Within r2SCAN+rVV10, Ba2GaPuS5 [Cmc21] is found to have an E above hull of 25 meV atom⁻¹, a cohesive energy of the solid of 4.91 eV/atom, a theoretical density of 5.22 g cm⁻³ and an E_form (SOC) of -1.954 eV/atom.
Ba3CaSi2 [Ibam, orthorhombic] was studied in r2SCAN, where its E above hull equals 44 meV atom⁻¹, its cohesive energy of the solid equals 3.37 eV/atom and its theoretical density equals 3.75 g cm⁻³.
Na3TiV3O8 [C2/m, monoclinic] was studied in r2SCAN+U, where its E above hull equals 6 meV atom⁻¹ and its theoretical density equals 3.94 g cm⁻³.
Within r2SCAN, Cd3V2O8 [Cmce, orthorhombic] is found to have an E above hull of 1 meV atom⁻¹, a cohesive energy of the solid of 4.75 eV/atom and a theoretical density of 5.43 g cm⁻³.
SrZnO2 [Pna2_1, orthorhombic] was studied in r2SCAN, where its E above hull equals 87 meV atom⁻¹, its cohesive energy of the solid equals 4.47 eV/atom and its theoretical density equals 4.90 g cm⁻³.
Rb2CuBr3 [Pnma, orthorhombic] was studied in r2SCAN+rVV10, where its E above hull equals 0.0 meV atom⁻¹, its cohesive energy of the solid equals 3.15 eV/atom and its theoretical density equals 4.14 g cm⁻³.
Within r2SCAN, K3PuO4(OH)2·2H2O [P2_1/c, monoclinic] is found to have an E above hull of 0.0 meV atom⁻¹, a cohesive energy of the solid of 4.06 eV/atom, a theoretical density of 3.79 g cm⁻³ and an E_form (SOC) of -1.725 eV/atom.
Within r2SCAN+U, NiSeO4 [C2/c] is found to have an E above hull of 124 meV atom⁻¹ and a theoretical density of 4.02 g cm⁻³. Experimentally, NiSeO4 (NiSO4 type, Cmcm) has a density of 4.808 g/cm³ (298 K, X-ray density, X-ray powder diffraction).
Within r2SCAN+U+rVV10, Tl2VCl5F [I4mm, tetragonal] is found to have an E above hull of 18 meV atom⁻¹, a theoretical density of 4.99 g cm⁻³ and an E_form (SOC) of -1.464 eV/atom.
K6H2I3Cl [C2/m, monoclinic] was studied in r2SCAN+rVV10, where its E above hull equals 48 meV atom⁻¹, its cohesive energy of the solid equals 2.61 eV/atom, its theoretical density equals 2.65 g cm⁻³ and its E_form (SOC) equals -1.276 eV/atom.
Within r2SCAN+rVV10, AgPSe4 [C2/c, monoclinic] is found to have an E above hull of 99 meV atom⁻¹, a cohesive energy of the solid of 2.92 eV/atom and a theoretical density of 4.57 g cm⁻³.
Within r2SCAN, Ra2SrPoO6 [R-3, rhombohedral] is found to have an E above hull of 0.0 meV atom⁻¹, a cohesive energy of the solid of 4.68 eV/atom, a theoretical density of 8.05 g cm⁻³ and an E_form (SOC) of -2.208 eV/atom.
C7H14ClNO6 [P-1, triclinic] was studied in r2SCAN+rVV10, where its E above hull equals 231 meV atom⁻¹, its cohesive energy of the solid equals 4.33 eV/atom and its theoretical density equals 1.55 g cm⁻³.
K3Ce2ZrSe6 [C2/m, monoclinic] was studied in r2SCAN+rVV10, where its E above hull equals 36 meV atom⁻¹, its cohesive energy of the solid equals 4.65 eV/atom and its theoretical density equals 4.54 g cm⁻³.
LaCuTa2O7Cl [P4/mmm, tetragonal] was studied in r2SCAN, where its E above hull equals 56 meV atom⁻¹, its cohesive energy of the solid equals 6.52 eV/atom, its theoretical density equals 6.73 g cm⁻³ and its E_form (SOC) equals -2.779 eV/atom.
Rb2PbSn2Se4 [C2/m, monoclinic] was studied in r2SCAN+rVV10, where its E above hull equals 25 meV atom⁻¹, its cohesive energy of the solid equals 3.35 eV/atom, its theoretical density equals 5.39 g cm⁻³ and its E_form (SOC) equals -0.820 eV/atom.
Within r2SCAN+rVV10, C13H16N2O4 [P-1, triclinic] is found to have an E above hull of 232 meV atom⁻¹, a cohesive energy of the solid of 4.77 eV/atom and a theoretical density of 1.41 g cm⁻³.
Within r2SCAN, PmSnSbO6 [P-31c, trigonal] (remark: 4f levels left out) is found to have an E above hull of 11 meV atom⁻¹, a theoretical density of 6.47 g cm⁻³ and an E_form (SOC) of -2.318 eV/atom.
Within r2SCAN+rVV10, Tl3Ho2ScSe6 [C2/m, monoclinic] (remark: 4f levels left out) is found to have an E above hull of 4 meV atom⁻¹, a theoretical density of 7.41 g cm⁻³ and an E_form (SOC) of -1.519 eV/atom.
Within r2SCAN, Mg2SeS [I-42d, tetragonal] is found to have an E above hull of 22 meV atom⁻¹, a cohesive energy of the solid of 3.78 eV/atom and a theoretical density of 2.71 g cm⁻³.
Within r2SCAN+rVV10, Rb4KTl3I8 [R-3m, rhombohedral] is found to have an E above hull of 13 meV atom⁻¹, a cohesive energy of the solid of 2.76 eV/atom, a theoretical density of 4.59 g cm⁻³ and an E_form (SOC) of -1.284 eV/atom.
Within r2SCAN+U, Li2MnNpO6 [P1, triclinic] is found to have an E above hull of 141 meV atom⁻¹ and a theoretical density of 6.10 g cm⁻³.
CaEu2I6 [P-31m, trigonal] was studied in r2SCAN+rVV10, where its E above hull equals 45 meV atom⁻¹, its cohesive energy of the solid equals 3.56 eV/atom, its theoretical density equals 4.77 g cm⁻³ and its E_form (SOC) equals -1.787 eV/atom.
LiBi2RuO6 [P2_1/c, monoclinic] was studied in r2SCAN, where its E above hull equals 9 meV atom⁻¹, its cohesive energy of the solid equals 4.34 eV/atom, its theoretical density equals 8.46 g cm⁻³ and its E_form (SOC) equals -1.296 eV/atom.
Within r2SCAN, Cu2InAlSe3S [P1, triclinic] is found to have an E above hull of 24 meV atom⁻¹, a cohesive energy of the solid of 3.73 eV/atom and a theoretical density of 5.04 g cm⁻³.
Within r2SCAN+rVV10, CsTlNbCl6 [C2/c] is found to have an E above hull of 93 meV atom⁻¹, a cohesive energy of the solid of 3.65 eV/atom, a theoretical density of 3.63 g cm⁻³ and an E_form (SOC) of -1.659 eV/atom.
Within r2SCAN, Ta2Ru2SbAs [Pm, monoclinic] is found to have an E above hull of 19 meV atom⁻¹, a cohesive energy of the solid of 6.13 eV/atom, a theoretical density of 11.42 g cm⁻³ and an E_form (SOC) of -0.472 eV/atom.
CsKSiO3 [P-1] was studied in r2SCAN, where its E above hull equals 28 meV atom⁻¹, its cohesive energy of the solid equals 4.94 eV/atom and its theoretical density equals 3.66 g cm⁻³.
Ba3PuZr2O9 [P-3m1, trigonal] was studied in r2SCAN+U, where its E above hull equals 18 meV atom⁻¹ and its theoretical density equals 6.96 g cm⁻³.
Tl2GaTiCl6 [P-1, triclinic] was studied in r2SCAN+U+rVV10, where its E above hull equals 62 meV atom⁻¹, its theoretical density equals 4.53 g cm⁻³ and its E_form (SOC) equals -1.337 eV/atom.
ZnCo3O7 [R-3, rhombohedral] was studied in r2SCAN+U, where its E above hull equals 168 meV atom⁻¹ and its theoretical density equals 5.27 g cm⁻³.
C6H2Cl2INO2 [Pnma, orthorhombic] was studied in r2SCAN+rVV10, where its E above hull equals 486 meV atom⁻¹, its cohesive energy of the solid equals 4.69 eV/atom, its theoretical density equals 2.50 g cm⁻³ and its E_form (SOC) equals -0.015 eV/atom.